According to r2SCAN, tetragonal LaNi2Zn4 (P4_2/mnm, #136) has a volume of 15.7 Å³ per atom.
According to HSE06, cubic TaPtAl (F-43m, #216) has an electronic permittivity of 17.6, a refractive index of 4.19, a birefringence of 0.000, a reflectance below the gap of 0.378 and an electronic polarisability of 11.1 Å³ per formula unit.
According to r2SCAN+rVV10, trigonal Pb2As2Po5 (P-3m1, #164) has a reflectance (450 nm) of 83 %, a reflectance (550 nm) of 85 %, a reflectance (633 nm) of 86 % and a reflectance (650 nm) of 86 %.
According to r2SCAN+U+rVV10, triclinic Na2CeCuCl8 (P-1, #2) has a quadrupole coupling size (Cu) of 73.9 MHz and a highest NQR line (Cu) of 37.0 MHz.